Computed values

At the r²SCAN level, AlInCu2Se3S (P1) shows a heat capacity at constant volume (50 K) of 65.6 J/(mol K), a heat capacity at constant volume (100 K) of 124.0 J/(mol K), a heat capacity at constant volume (200 K) of 170.4 J/(mol K), a heat capacity at constant volume (298 K) of 184.8 J/(mol K), a heat capacity at constant volume (600 K) of 196.0 J/(mol K) and a heat capacity at constant volume (1000 K) of 198.4 J/(mol K).